Mg<sub>6</sub>Se<sub>5</sub>S (P31m, #157), temperature: 300 by HSE06 -> lattice part of the thermal conductivity parallel to c at 300 K (Boltzmann transport theory, HSE06 hybrid DFT) 14.47 W/m-K